Simulation summary

## BaAg2SnS4 (#23), ε_[010] = -3.6%, uniaxial
MACE-MPA-0 (machine-learned potential) results
min. optical phonon freq. at Γ (imag. as negative): 42.53 cm^-1

## Au2HgCl3I (#1)
PBEsol results
remark: doubtful: it relaxed to a cell whose proportions differ from the given one's by over 8%
min. optical phonon freq. at Γ (imag. as negative): 20.98 cm^-1
relative permittivity ε_r (electronic contribution, averaged over directions): 5.378
direction-averaged n(0): 2.319

## Nb4VCrC2N4 (#8), (100) in-plane biaxial strain of -1.5%
PBEsol results
min. optical phonon freq. at Γ (imag. as negative): 180.5 cm^-1

## Al3P2As (#44), (001) in-plane biaxial strain of +1.6%
r²SCAN results
min. optical phonon freq. at Γ (imag. as negative): 122.6 cm^-1
lattice thermal conductivity at 300 K, averaged over x, y and z: 49.50 W/(m K)
direction-averaged lattice contribution to the thermal conductivity at 300 K with every element isotopically pure: 49.50 W/(m K)

## K2MoF5 (#123)
HSE06 results
remark: not the ground state; doubtful: two programs disagree under PBEsol
min. optical phonon freq. at Γ (imag. as negative): -65.71 cm^-1

## FeNi3Al4 (#123)
PBEsol results
min. optical phonon freq. at Γ (imag. as negative): 123.9 cm^-1

## CdInAsS (#160)
PBEsol results
min. optical phonon freq. at Γ (imag. as negative): 40.50 cm^-1

## LuCoC2 (Amm2)
HSE12 results
min. optical phonon freq. at Γ (imag. as negative): 158.8 cm^-1

## CoNi3 (#166)
MACE-MPA-0 (machine-learned potential) results
min. optical phonon freq. at Γ (imag. as negative): 106.2 cm^-1

## Zr2W2C3 (#44)
PBEsol results
min. optical phonon freq. at Γ (imag. as negative): 95.45 cm^-1
electron-phonon mass enhancement parameter λ: 0.685
electronic MFP λ_e (T = 300 K): 2.897 nm

## InGa5Bi6 (#156)
MACE-MPA-0+D3(BJ) (machine-learned potential) results
min. optical phonon freq. at Γ (imag. as negative): 18.26 cm^-1

## V2MoPd (#123)
r²SCAN results
min. optical phonon freq. at Γ (imag. as negative): 135.5 cm^-1

## Ba2IrO6 (#225)
PBEsol results
min. optical phonon freq. at Γ (imag. as negative): 39.16 cm^-1

## YAlI4 (#12)
rVV10 results
min. optical phonon freq. at Γ (imag. as negative): 34.79 cm^-1

## CoAuCu (#156), (11-20) in-plane biaxial strain of +2%
MACE-MPA-0 (machine-learned potential) results
min. optical phonon freq. at Γ (imag. as negative): 60.22 cm^-1

## CsGaGeBrCl5 (P1), on the lattice of RbGaGeBrCl5
PBEsol results
min. optical phonon freq. at Γ (imag. as negative): 32.15 cm^-1
relative permittivity ε_r (electronic contribution, averaged over directions): 3.395
direction-averaged n(0): 1.843